First-principles data

| compound | space group | functional | remark | result |
|---|---|---|---|---|
| thallium indium tantalum sulfide (Tl$_2$InTaS$_5$) | P$\bar{1}$ | DFT-r2SCAN | - | volume of the conventional unit cell 495.5 Å³; number of atoms in the cell 18; volume per atom 27.53 Å³ |
| hafnium vanadium chromium carbide (HfVCrC) | P4/nmm | DFT-r2SCAN | - | volume of the conventional unit cell (Z = 2) 106.9 Å³ |
| HfGe$_2$Si$_3$N$_8$ | C2 | DFT-r2SCAN | - | volume of the conventional unit cell (28 atoms) 305.1 Å³ |
| BiGeSe | C2/m | r2SCAN+rVV10 | - | volume of the conventional unit cell 355.8 Å³; number of atoms in the cell 12 |
| tantalum niobium carbide (Ta$_3$NbC$_4$) | C2/m | DFT-r2SCAN | - | volume of the conventional unit cell 178.8 Å³; number of atoms in the cell 16; volume per atom 11.18 Å³ |
| Ce2W3O12 | C2/c | DFT-HSE06 | - | volume of the conventional unit cell (Z = 4) 1023 Å³ |
| KBa7Fe3GeS16 | Pm | r2SCAN+rVV10 | - | volume of the conventional unit cell 723.0 Å³; number of atoms in the cell 28 |
| intermetallic Ba$_3$SrCa$_2$Mg$_2$ | Immm | DFT-PBEsol | - | volume of the conventional unit cell 694.2 Å³; number of formula units Z 2 |
| ytterbium boride (YbB$_{12}$) | Fm$\bar{3}$m | MACE-MPA-0 (machine-learned potential) | - | volume of the conventional unit cell (52 atoms) 415.9 Å³; volume per atom 7.999 Å³ |
| Mo$_4$S$_2$Se$_5$Te | P3m1 | GFN1-xTB (tight binding) | doubtful: it relaxed to a cell whose proportions differ from the given one's by over 8% | volume of the conventional unit cell 233.1 Å³; number of atoms in the cell 12; volume per atom 19.42 Å³ |
| In3AlP2As2 | Amm2 | DFT-PBEsol | - | volume of the conventional unit cell 405.6 Å³; number of formula units Z 2 |
| zinc beryllium telluride (ZnBeTe$_2$) | I$\bar{4}$2d | DFT-HSE06 | - | volume of the conventional unit cell (16 atoms) 407.0 Å³ |
| intermetallic Ag$_5$Au$_{12}$Al$_2$ | Immm | DFT-r2SCAN | - | volume of the conventional unit cell (38 atoms) 663.1 Å³ |
| Ta7CrN8 | P-3m1 | DFT-PBEsol | - | volume of the conventional unit cell (Z = 1) 164.8 Å³; volume per atom 10.30 Å³ |
| Ta2CrRu | P4/mmm | BLYP | - | volume of the conventional unit cell 63.77 Å³; number of atoms in the cell 4 |
| GaB$_2$AlN$_3$As | Pm | DFT-r2SCAN | - | volume of the conventional unit cell (8 atoms) 82.78 Å³; volume per atom 10.35 Å³ |